## Pt9Zn2Ga intermetallic in P4/mmm
DFT (r2SCAN) results
gallium 4p occupation number per atom: 2.2
mean energy of the filled gallium 4p states measured from the Fermi level: -4.98 eV

## strontium manganese tin bromide SrMnSnBr6 in P-31c
r2SCAN+U+rVV10 results
ΔEf: -1.44 eV per atom

## amorphous As23Ge14Te51Se12
r2SCAN+D3 results
remark: a learned potential made the glass
formation energy per atom (ΔEf): 0.051 eV per atom

## vanadomalayaite (CaVSiO5)
r2SCAN+U results
remark: the magnetic order is undecided
maximum on-site magnetic moment: 0.79 μ_B
μ_0M_s: 0.00 T
E(lowest non-FM order) − E(FM): -1 meV per magnetic atom

## RhSnSbO6 in P4_2nm, at T = 300 K
DFT (r2SCAN) results
50% quantile of the κL-weighted phonon frequency distribution: 98 cm-1
90% quantile of the κL-weighted phonon frequency distribution: 215 cm-1

## Y6Ir2Ga intermetallic in Immm
DFT (r2SCAN) results
density of states at the Fermi level: 0.67 per eV per atom

## NASICON-type RbSn2(PO4)3, chlorine substituting for oxygen (ClO), 18f lattice site located at 0.09, 0.86, 0.7
r2SCAN with HSE06 band edges results
ZPL (h⁺ capture at q = -1): 4.40 eV
Franck–Condon shift for hole capture at charge -1: 1.55 eV
average phonon energy ⟨ħω⟩ for hole trapping at a defect of charge -1: 63 meV
classical activation energy for non-radiative capture of a hole by the defect with charge -1: 1.31 eV
peak emission energy Eem for hole capture at charge -1 (if radiative): 2.85 eV
PL FWHM (300 K, hole capture, initial charge -1): 0.80 eV

## tetradymite-type Hf2PTe2 in R-3m
r2SCAN, with independent particles results
thin-film extinction coefficient (k) at λ = 365 nm: 2.10
optical constant n of the film at a wavelength of 365 nm: 3.37

## rubidium gold sulfide RbAu3S2 in P-3m1
DFT-PBEsol results
volume per atom: 26.9 Å³/atom

## Ba2PtZn2 intermetallic in C2/m
DFT (r2SCAN) results
density of states at the Fermi level: 0.56 per eV per atom

## hafnium titanium phosphide Hf2TiP2 in P4/mbm
DFT (r2SCAN) results
⟨ε2^inter⟩ (800–2500 nm): 47

## Ba2HgAs2 in Cmc21
PET-OMat-S (machine-learned potential) results
bulk modulus B: 33 GPa

## 4M-YSeF, zirconium substituting for yttrium (ZrY), crystallographic site 2e, x/a = 0.54, y/b = 0.25, z/c = 0.37
r2SCAN with HSE06 band edges results
PL FWHM (300 K, hole capture, initial charge 0): 0.35 eV

## Fe2CrSi in Fm-3m
DFT (r2SCAN) results
me*: 1.90 m₀

## BaMgZn2Ga2 intermetallic in P-3m1
DFT (r2SCAN) results
ρλ along the worst axis: 20.3 ×10⁻¹⁶ Ω m²

## Fe4RhIr intermetallic in C2/m
DFT (r2SCAN) results
average partial charge on iron by Bader partitioning: 0.40 e
average partial charge on rhodium by Bader partitioning: -0.62 e
average partial charge on iridium by Bader partitioning: -0.97 e